compound & symmetry & theory & remark & total magnetic moment per formula unit [μB] \\
\hline
VGdO4 & I4_1/amd & HISS & other calculations of this phase find no net moment & 7.00 \\
Co4Rh2WMo & Amm2 & DFT (PBEsol) & another spin order may be lower & 1.47 \\
LuNaCl4 & P2/c & DFT (PBE) & - & 0.00 \\
K2BaGe4 & P3m1 & DFT (r2SCAN) & - & 0.00 \\
TiZr2B6 & Pbam & DFT (r2SCAN) & - & 0.00 \\
TlTi3H3 & Pm-3n & DFT (r2SCAN) & - & 1.76 \\
Co4RhZr & F-43m & hybrid DFT (HSE06) & - & 6.96 \\
FeHgNaF6 & P321 & DFT (r2SCAN) & another spin order may be lower & 1.67 \\
ScTh2Ba2Sb3S2 & I4/mmm & r2SCAN+rVV10 & - & 0.00 \\
Y5N & R-3m & DFT (r2SCAN) & - & 0.62 \\
Si8Sb6As8Te9 & P312 & rev-vdW-DF2 & - & 0.00 \\
PbAg2Ba2 & Immm & DFT (r2SCAN) & - & 0.00 \\
Cu2AgSbO4 & Amm2 & r2SCAN+rVV10 & - & 0.00 \\
Sn7TiCd8Cu16Te32 & I-42m & r2SCAN+rVV10 & - & 0.00 \\
CuTiSi2 & P4/nmm & DFT (r2SCAN) & - & 0.00 \\
TcN & Pm-3m & DFT (r2SCAN) & - & 0.00 \\
Cu4Ti2Sc & I4/mmm & DFT (r2SCAN) & - & 0.00 \\
Ti12Zn3Sn & Pmmm & DFT (r2SCAN) & - & 0.00 \\
SnCaF6 & Fm-3m & DFT (PBE) & - & 0.00 \\
VIOF6 & P-1 & r2SCAN+D4 & - & 0.00 \\
AlMnTl2O4 & Imma & PBE+U & - & 0.00 \\
Ca4LaO10B3 & Cm & DFT (r2SCAN) & - & 0.00 \\
BiLa2S & R-3m & r2SCAN+rVV10 & - & 0.00 \\
ZnEu2Si2O7 & P-42_1m & DFT (r2SCAN) & - & 14.00 \\
CsRuHBr6 & P-1 & r2SCAN+rVV10 & - & 0.00 \\
TiZrSb & I4/mmm & DFT (r2SCAN) & - & 0.00 \\
VSeS & P-6m2 & DFT (r2SCAN) & another spin order may be lower & 0.94 \\
Th4BaP5 & R-3m & DFT (r2SCAN) & - & 0.00 \\
Cs2PuO2Br4 & C2/m & r2SCAN+rVV10 & - & 2.00 \\
Pt3Ni2Pd4 & Fmm2 & DFT-LDA & another spin order may be lower & 2.90 \\
Hf2RbN3 & I4/mmm & hybrid DFT (HSE06) & - & 0.00 \\
Ga2ZnNi9 & P4/mmm & DFT (PBEsol) & - & 2.78 \\